Simulation summary

With r²SCAN, we obtain for ZnGaInO₄ (R3m, no. 160) a unit cell volume (hexagonal axes, 21 atoms) of 244.5 Å³. Calculations on K₂SiF₆ (Fm3̄m, no. 225) with PET-MAD-S 1.6+D3(BJ) (machine-learned potential) yield a unit cell volume (36 atoms) of 507.3 Å³ and a volume per atom of 14.09 Å³.